Task: estimate the r²SCAN + spin-orbit coupling result for free carriers (electrons) in CaSnS2F (P4/nmm) (remark: The undoped crystal's own electrons and holes change the coefficient by 10 μV/K or more up to 10²¹ per cm³ at 300 K, up to 10²¹ at 600 K and up to 10²¹ at 900 K, and the second set's often at heavier doping and lower temperature too. Those values hang on the overlap, and on giving electrons and holes the same relaxation time. r2SCAN can close a real gap).
Answer: highest power factor over relaxation time (600 K) 1.2 ×10¹⁰ W/(m K² s) and highest power factor over relaxation time (900 K) 2.4 ×10¹⁰ W/(m K² s)

Q: What does HSE06 + spin-orbit coupling give for p-type carriers in Cu2ZrTe2Se (C2/m)?
A: The highest power factor over relaxation time (with a coefficient of at least 100 microvolt per K, 900 K) is 17 ×10¹⁰ W/(m K² s).

Task: estimate the HSE06 + spin-orbit coupling result for p-type carriers in CdZn2Se3 (Cc).
Answer: highest power factor over relaxation time (300 K) 6.6 ×10¹⁰ W/(m K² s), highest power factor over relaxation time (600 K) 23 ×10¹⁰ W/(m K² s) and highest power factor over relaxation time (900 K) 44 ×10¹⁰ W/(m K² s)

Q: What does HSE06 + spin-orbit coupling give for p-type carriers in LaPdBi (F-43m)?
A: The highest power factor over relaxation time (300 K) is 3.6 ×10¹⁰ W/(m K² s), the highest power factor over relaxation time (600 K) is 9.4 ×10¹⁰ W/(m K² s) and the highest power factor over relaxation time (900 K) is 16 ×10¹⁰ W/(m K² s).